DFT results

r2SCAN run on Ca2Ir3Rh in R-3m finished: conventional cell volume (hexagonal axes) = 320.7 Å³, number of formula units Z = 3
HSE06 run on TiSiO4 in I4_1md finished: volume of the conventional unit cell (24 atoms) = 216.3 Å³
r2SCAN run on Sr2CuPtO6 in P21/c finished: unit cell volume (20 atoms) = 242.8 Å³, volume per atom = 12.14 Å³
PET-OMAD-S (machine-learned potential) run on Cs2PbCdBr6 in Pmm2 finished: volume of the unit cell = 368.4 Å³, number of formula units Z = 1